Y2CuGe3 (Fmmm)
functional: r2SCAN
Im ε_inter at ħω = 0.5 eV: 38
Im ε_inter at ħω = 0.75 eV: 17
Im ε_inter at ħω = 1 eV: 13
Im ε_inter at ħω = 1.25 eV: 19
Im ε_inter at ħω = 1.5 eV: 26
Im ε_inter at ħω = 2 eV: 28

orthorhombic Ni-Ru compound Ni₅Ru (Cmmm)
functional: r2SCAN
nearest-neighbour spacing d(Ni–Ni): 2.47 Å
Ni–Ru nearest-neighbor distance: 2.51 Å

hexagonal Ir-Ni compound IrNi₅ (P6̄2m), biaxial ε∥ = -1.5%, (0001) plane
functional: PBEsol
lattice parameter a: 4.268 Å
cell length c: 4.151 Å
mass per unit volume: 12.31 g/cm³
mean nearest-neighbor separation: 2.460 Å
shortest Ni–X distance (X in the first shell): 2.457 Å
first-shell Ni bond distance (max.): 2.521 Å

YPtAl2 (Pnma)
functional: r2SCAN
D(EF): 0.26 per eV per atom